r2SCAN meta-GGA predicts that NaTl$_{3}$Cu$_{4}$Te$_{2}$O$_{12}$ in C2/m, #12 has a high-frequency edge of the phonon DOS of 705 1/cm, a highest Γ-point LO phonon wavenumber of 705 1/cm, a centroid of the phonon DOS of 305 1/cm, a θ$_{D}$ (from mean phonon frequency) of 585 K, a largest phonon band gap of 60 1/cm and a ZPVE of 56.7 meV/atom.
r2SCAN+rVV10 predicts that TlAlSe2 in I4/mcm has a high-frequency edge of the phonon DOS of 413 1/cm, a centroid of the phonon DOS of 153 1/cm, a θ$_{D}$ (from mean phonon frequency) of 293 K, a largest phonon band gap of 78 1/cm, a ZPVE of 28.4 meV/atom and a gravimetric heat capacity at constant volume (298 K) of 0.239 J/g·K.
r2SCAN+U predicts that cesium hexafluorocobaltate(IV) in Fm$\bar{3}$m, #225 has a high-frequency edge of the phonon DOS of 662 1/cm, a highest Γ-point LO phonon wavenumber of 662 1/cm, a centroid of the phonon DOS of 256 1/cm, a θ$_{D}$ (from mean phonon frequency) of 492 K, a largest phonon band gap of 112 1/cm and a ZPVE of 47.7 meV/atom.
r2SCAN meta-GGA predicts that Heusler InAg2Dy has a high-frequency edge of the phonon DOS of 147 1/cm, a centroid of the phonon DOS of 93 1/cm, a θ$_{D}$ (from mean phonon frequency) of 179 K, a largest phonon band gap of 0 1/cm, a ZPVE of 17.4 meV/atom and a gravimetric heat capacity at constant volume (298 K) of 0.199 J/g·K.